Computed values

NaGaW2O8 (C2/c), temperature: 900, bands: hse06, carriers: electrons, doping: 19
functional: AMSET without the carriers' screening of phonons (r2SCAN's bands fitted to HSE06's, with spin-orbit coupling)
n-type carrier mobility at 900 K computed with AMSET: 0.0 cm² V⁻¹ s⁻¹
AMSET-calculated n-type mobility at 900 K along the axis with the second-highest mobility: 0.0 cm² V⁻¹ s⁻¹
POP share of the total electron scattering rate at 900 K (pure crystal): 98 %
intrinsic electron–polar-phonon scattering rate at 900 K: 884.0 per ps
electron drift mobility μ computed using AMSET at a carrier density of 10¹⁹ cm⁻³ and 900 K: 0.0 cm² V⁻¹ s⁻¹
AMSET n-type conductivity at 900 K for n = 10¹⁹ cm⁻³: 1 S/cm